Computed values

## Sr6CuSb2 (strontium copper antimonide) [P-62m]
r2SCAN+rVV10 results
energy above hull: 89 meV/atom
cohesive energy: 3.02 eV/atom
density: 4.26 g/cm³
formation energy with spin-orbit coupling: -0.647 eV/atom

## MnTi2O5 [Cmcm]
r2SCAN+U results
energy above hull: 16 meV/atom
density: 4.04 g/cm³

## CaMg5Bi4 [P-3m1]
r2SCAN+rVV10 results
energy above hull: 1 meV/atom
cohesive energy: 2.65 eV/atom
density: 5.78 g/cm³
formation energy with spin-orbit coupling: -0.475 eV/atom

## CsMn2InCl6 [C2/c]
r2SCAN+U+rVV10 results
energy above hull: 98 meV/atom
density: 3.18 g/cm³

## Y-Ag-In compound Y5Ag2In [I4/mcm]
DFT (r2SCAN) results
energy above hull: 27 meV/atom
cohesive energy: 3.91 eV/atom
density: 5.90 g/cm³

## CsSrMnI6 (cesium strontium manganese iodide) [P1]
r2SCAN+U+rVV10 results
energy above hull: 55 meV/atom
density: 4.34 g/cm³
formation energy with spin-orbit coupling: -1.285 eV/atom

## Li3CeTe3 (lithium cerium telluride) [R-3]
r2SCAN+rVV10 results
energy above hull: 26 meV/atom
cohesive energy: 3.74 eV/atom
density: 4.45 g/cm³
formation energy with spin-orbit coupling: -1.345 eV/atom

## Na-Zn-Sn compound Na6ZnSn2 [C2/m]
DFT (r2SCAN) results
energy above hull: 0.0 meV/atom
cohesive energy: 1.83 eV/atom
density: 2.90 g/cm³
formation energy with spin-orbit coupling: -0.228 eV/atom

## C19H18O2 [Cc]
r2SCAN+rVV10 results
energy above hull: 153 meV/atom
cohesive energy: 5.11 eV/atom
density: 1.34 g/cm³

## RbKAgAs (rubidium potassium silver arsenide) [P2_1/m]
r2SCAN+rVV10 results
energy above hull: 1 meV/atom
cohesive energy: 2.47 eV/atom
density: 4.18 g/cm³

## C12H16N2NiO8 [P-1]
r2SCAN+rVV10 results
energy above hull: 135 meV/atom
cohesive energy: 4.83 eV/atom
density: 1.90 g/cm³

## MnSb2N4H8S4 [C2/c]
r2SCAN+rVV10 results
energy above hull: 109 meV/atom
cohesive energy: 3.42 eV/atom
density: 3.28 g/cm³
formation energy with spin-orbit coupling: -0.302 eV/atom

## At1 Bi1 Cl2 [C2/m]
r2SCAN+rVV10 results
energy above hull: 25 meV/atom
density: 5.67 g/cm³
formation energy with spin-orbit coupling: -0.812 eV/atom

## Ge(TeO3)2 [P21/c]
DFT (r2SCAN) results
energy above hull: 0.0 meV/atom
cohesive energy: 4.15 eV/atom
density: 5.10 g/cm³
formation energy with spin-orbit coupling: -1.312 eV/atom

## F2 O1 Sn1 [Pca2_1]
r2SCAN+rVV10 results
energy above hull: 90 meV/atom
cohesive energy: 4.34 eV/atom
density: 5.73 g/cm³
formation energy with spin-orbit coupling: -2.307 eV/atom
lab value: F2 O1 Sn1 (cubic): density = 4.77 g/cm³

## Ruddlesden–Popper Sr3Ti2O7
DFT (r2SCAN) results
energy above hull: 0.0 meV/atom
cohesive energy: 6.28 eV/atom
density: 5.05 g/cm³

## Rb3Y2US6 (rubidium yttrium uranium sulfide) [C2/m]
r2SCAN+rVV10 results
energy above hull: 4 meV/atom
cohesive energy: 5.00 eV/atom
density: 4.33 g/cm³
formation energy with spin-orbit coupling: -2.025 eV/atom

## Mg-Bi compound MgBi [P2_12_12_1]
r2SCAN+rVV10 results
energy above hull: 71 meV/atom
cohesive energy: 2.37 eV/atom
density: 6.52 g/cm³
formation energy with spin-orbit coupling: -0.164 eV/atom

## Au1 I3 La4 O4 [Amm2]
r2SCAN+rVV10 results
energy above hull: 41 meV/atom
cohesive energy: 5.93 eV/atom
density: 6.86 g/cm³
formation energy with spin-orbit coupling: -2.873 eV/atom

## Rb3Y2ScS6 (rubidium yttrium scandium sulfide) [C2/m]
r2SCAN+rVV10 results
energy above hull: 8 meV/atom
cohesive energy: 4.94 eV/atom
density: 3.58 g/cm³

## α-strontium metasilicate [C2/c]
DFT (r2SCAN) results
energy above hull: 0.0 meV/atom
cohesive energy: 6.27 eV/atom
density: 3.65 g/cm³
lab value: density = 3.65 g/cm³ (monoclinic)

## Ca5P4 (calcium phosphide) [Cmce]
DFT (r2SCAN) results
energy above hull: 0.0 meV/atom
cohesive energy: 3.99 eV/atom
density: 2.56 g/cm³

## K5LiAs2 (potassium lithium arsenide) [P6_3/mmc]
r2SCAN+rVV10 results
energy above hull: 10 meV/atom
cohesive energy: 2.06 eV/atom
density: 2.14 g/cm³

## Cs3La2NpTe6 (cesium lanthanum neptunium telluride) [C2/m]
r2SCAN+rVV10 results
energy above hull: 0.0 meV/atom
cohesive energy: 4.21 eV/atom
density: 5.50 g/cm³